| Formula | Space group | System | Functional | Remark | net magnetization [μB/atom] | observed |
|---|---|---|---|---|---|---|
| CoGa2O4 | Imma | - | B3LYP | in its own antiferromagnetic order | 0.00 | - |
| Ca2TaMoO6 | P21/c | - | r2SCAN+U | - | 0.00 | - |
| monoclinic MoGd2LiO6 | C2/m | - | r2SCAN+U | - | 0.00 | - |
| trigonal TaInNaCl6 | P-31c | - | r2SCAN+rVV10 | - | 0.11 | - |
| orthorhombic MoBa2O5 | Pna21 | - | r2SCAN | - | 0.00 | - |
| La2GdSb3 | P-3m1 | - | r2SCAN+rVV10 | - | 1.17 | - |
| monoclinic Pb8Ca3Sr3S14 | Pm | - | r2SCAN+rVV10 | - | 0.00 | - |
| chalcopyrite AgTlS2 | - | - | r2SCANh | - | 0.00 | - |
| monoclinic Ba2N2Te | C2/m | - | r2SCAN+rVV10 | - | 0.00 | - |
| DyInSe2 | R-3m | - | HSE06 | - | 1.21 | - |
| monoclinic VInO3 | C2 | - | r2SCAN+U | the magnetic order is undecided | 0.30 | - |
| orthorhombic Sn2MgO5 | Cmcm | - | HSE06 | - | 0.00 | - |
| orthorhombic Fe5Ge2 | Ibam | +1% biaxial strain in the (001) plane | r2SCAN | doubtful: it relaxed to a cell whose proportions differ from the given one's by over 8% | 1.85 | - |
| tetragonal MnLaAs | P4/nmm | - | rVV10+SOC | - | 0.36 | - |
| tetragonal Ti3YBa2O8 | P4/mmm | - | r2SCAN+U | - | 0.00 | - |
| rhombohedral CeLa3Rb4S8 | R-3m | - | r2SCAN+rVV10 | - | 0.06 | - |
| Y3BiO6 | I41/acd | - | r2SCAN+rVV10 | - | 0.00 | - |
| tetragonal Bi2IrHf5 | I4/mcm | - | r2SCAN+rVV10 | - | 0.00 | - |
| cubic MgCa3Ba | Pm-3m | - | r2SCAN | - | 0.11 | - |
| monoclinic NbCuTe2 | P21/m | - | r2SCAN | - | 0.00 | - |
| monoclinic AuFeLa3(0 1 0) | C2/m | 5.7 Å film | r2SCAN+rVV10 | - | 0.09 | - |
| monoclinic ScFeCsTe3 | P21/m | - | r2SCAN+rVV10 | - | 0.00 | - |
| Ba2Co3Rh3Pb4 | P6/mmm | 2 + 2 superlattice | HISS | - | 0.55 | - |
| cubic TaMnBa2S6 | Fm-3m | - | r2SCAN | - | 0.00 | - |
| K3Sr2Ca2Bi3F20 | Cmm2 | - | r2SCAN | - | 0.00 | - |
| TaAlB4 | P6/mmm | - | PBEsol | - | 0.00 | - |
| Tl3TiBr6 | P21/c | - | r2SCAN+U+rVV10 | - | 0.10 | - |
| CrCoCuIn | P4/nmm | - | r2SCAN | - | 1.07 | - |
| triclinic WFeO4 | P-1 | - | r2SCAN | - | 0.67 | - |
| monoclinic CrAg3F6 | C2/c | - | r2SCAN | the magnetic order is undecided | 0.30 | - |
| KS6 | C2 | - | r2SCAN+rVV10 | - | 0.00 | - |
| L12 Mn3Ge | - | +2% biaxial strain in the (001) plane, other dimensions held | PBEsol+SOC | - | 1.86 | unstrained Mn3Ge (D0_22, I4/mmm): saturation moment per atom 0.23 μB (298 K, composition Mn3.4Ge) |